Simulation summary

Compound  Symmetry  System  Functional  Calculated band gap [eV]
K2MoF5  Pnma  -  hybrid DFT (HSE06)  4.51
Ir3WO8  Immm  -  DFT (r2SCAN)  0.00
AcNpO5  Immm  -  hybrid DFT (HSE06)  3.03
YAl0.875V0.125O3  Pnma  chemically disordered alloy  hybrid DFT (HSE06)  3.09
C12H16CdN2S8  C2/m  -  r2SCAN0  3.28
Ba2PH  P21/c  -  hybrid DFT (HSE06)  1.79
Ca4PdO6  R-3c  -  hybrid DFT (HSE06)  3.59
titanium(IV) phosphide (Ti3P4)  Pnma  -  HSE12  0.00
LiBa2Pb6  Fm-3m  -  DFT (r2SCAN)  0.00
Ca2YSbO6  R3  -  hybrid DFT (HSE06)  5.63
Zr6NO2(001)  Pnnm  9.7-Å-thick slab  DFT-PBEsol  0.00
Li4CdN2  C2/m  +2.4% biaxial strain in (0001), no Poisson relaxation  hybrid DFT (HSE06)  1.56